Computed values

Compound; Space group; Functional; Calculated band gap [eV]
Ba2BiScO6; Fm-3m; DD-r2SCANH with spin-orbit coupling; 4.36
Pb2ZnTeO6; #146; DFT-HSE06; 2.75
Ag3AuP6; #2; DFT-HSE06; 0.78
Tl2HfS3; #11; DFT-HSE06; 1.52